Computed values

Q: What does r2SCAN give for AuNiF (space group Cmc2_1)?
A: The elastic modulus c44 is 57.6 GPa, the elastic modulus c55 is 22.9 GPa and the elastic modulus c66 is 32.1 GPa.

Task: estimate the r2SCAN+rVV10 result for tetragonal Ta5Si3(110) on top of hexagonal Pr(0001).
Answer: work of separation W_sep 3.14 J/m2, shortest interatomic distance across the interface 2.95 Å and contact potential difference Φ(Ta5Si3) − Φ(Pr) 0.75 eV

Q: What does RPBE give for LaYCo2Ni6B2 (space group P6/mmm) (compare: mixture)?
A: The GGA-RPBE energy gap is 0.00 eV.

Task: estimate the r2SCAN+rVV10 result for tetragonal CrO2(100) on top of cubic Au(100).
Answer: work of separation W_sep 1.20 J/m2, shortest interatomic distance across the interface 2.17 Å and contact potential difference Φ(CrO2) − Φ(Au) 1.32 eV

Q: What does r2SCAN give for Au2GaSb (space group R3m)?
A: The absolute value of eQV_zz/h at the antimony nucleus is 31.4 MHz and the highest pure quadrupole resonance frequency of antimony is 9.42 MHz.

Task: estimate the BLYP result for Ta2BaO6 (space group P-31m) ((0001) in-plane biaxial strain of +0.8%).
Answer: energy relative to the unstrained structure 1.737 meV/atom and average in-plane stress (tensile positive) 2.123 GPa

Task: estimate the r2SCAN result for Ru2Sr2As2N (space group C2/m).
Answer: L* value 73, a* -3, CIELAB b* 4 and C*_ab 5

Task: estimate the HSE06 result for In2MgS4 (space group R-3m).
Answer: theoretical minimum direct band gap 2.03 eV and theoretical band gap including spin-orbit coupling 2.00 eV

Task: estimate the Stillinger-Weber (force field) result for Cd7STe6 (space group R3m) ((0001) in-plane biaxial strain of -0.5%).
Answer: energy relative to the unstrained structure 0.463 meV/atom and average in-plane stress (tensile positive) -0.409 GPa

Task: estimate the r2SCAN with HSE06 band edges result for a ZrTe3/InGaAs2(001) Schottky contact (remark: this method failed its lab check).
Answer: electron barrier height 0.01 eV and hole barrier height 0.50 eV

Q: What does PBEsol give for NaInSnO4 (space group I-4) (on the lattice of NaInGeO4)?
A: The wavenumber of the lowest-lying optical phonon at the Brillouin zone centre (negative if imaginary) is 125.6 cm^-1, the relative permittivity ε_r (electronic contribution, averaged over directions) is 3.546, the direction-averaged n(0) is 1.883 and the extraordinary minus ordinary refractive index is 0.077.

Task: estimate the PET-OMAD-S (machine-learned potential) result for Sn2Ag2Sr (space group I4/mmm).
Answer: formation energy -0.39 eV atom⁻¹

Q: What does r2SCAN+rVV10 give for TiNbO5H (space group Pnma)?
A: The in-plane electron mass is 1.3 m0, the m_e* (DOS) is 4.2 m0, the effective conduction band density of states (300 K) is 2.2e+20 cm^-3, the ΔE to next CB is 0.00 eV, the effective mass of a hole (m*_h) is 5.8 m0 and the effective hole mass in the layer plane is 4.5 m0.

Q: What does r2SCAN give for Ca3GaSn12 (space group P4/mmm)?
A: The width of the hyperbolic region is 0.00 eV and the mean ε2 over 800–2500 nm (interband only, no Drude term) is 116.

Q: What does r2SCAN give for ULaS3 (space group Pnma)?
A: The average Bader volume of La is 20.6 Å^3, the average Bader volume of U is 20.9 Å^3 and the average Bader volume of S is 26.2 Å^3.

Q: What does r2SCAN give for a TaHfLuN4(010) slab (space group P2_1/c)?
A: The E_surf is 1.67 J/m2.

Task: estimate the r2SCAN result for GdAg16Al7B8O32 (space group I-4) (remark: the magnetic order is undecided).
Answer: maximum local magnetic moment 6.77 μ_B, volume magnetization μ_0M 0.11 T and energy by which FM order is favored over the best competing order 0.0 meV per magnetic atom

Q: What does r2SCAN+rVV10 with HSE06 band edges give for tetragonal CdAs2(100) grown on trigonal La2O3(01-11)?
A: The barrier height for holes going from CdAs2 to La2O3 is 2.69 eV and the barrier height for electrons going from La2O3 to CdAs2 is -1.67 eV.

Task: estimate the r2SCAN result for a Ti4Sr3BaO12(101) slab (space group P4/mmm) (O (out of TiO2) termination above Sr (out of SrO), O (out of TiO2), Sr (out of SrO), TiO2 and SrO, from the bulk band edges).
Answer: CBM depth below vacuum 2.19 eV

Q: What does r2SCAN with HSE06 band edges give for a Pt antisite on the Zn site (Pt_Zn) in PtZnSr3O6 (space group R-3c) (defect formation energy minimized over growth conditions)?
A: The energy of formation for net charge +2 with the electron chemical potential at the VBM is -0.99 eV, the energy of formation for net charge -1 with the electron chemical potential at the VBM is 3.71 eV and the energy of formation for net charge -2 with the electron chemical potential at the VBM is 7.38 eV.

Q: What does GFN1-xTB (tight binding) give for Pd6Te (space group R-3m) (remark: without LO-TO splitting)?
A: The highest phonon wavenumber at q = 0 (without LO–TO splitting) is 187 cm^-1.

Q: What does r2SCAN+rVV10 give for cubic TmIn3(111) on top of rhombohedral Ba3P2O8(0001)?
A: The shortest interatomic distance across the interface is 2.08 Å and the interfacial dipole energy is 1.98 eV.

Task: estimate the r2SCAN result for CrFeSr2AsO3 (space group P4/nmm).
Answer: net magnetization 0.00 Bohr magnetons per atom

Task: estimate the r2SCAN+rVV10 result for the Bi(0001)/ZrO2-terminated cubic perovskite-structured BaZrO3(001) interface (remark: this method failed a lab check: a work of adhesion's change between two substrates).
Answer: work of separation W_sep 0.40 J/m2, interfacial work of adhesion (bounded above by 2γ of the metal) 0.40 J/m2 and Young's contact angle 73 degrees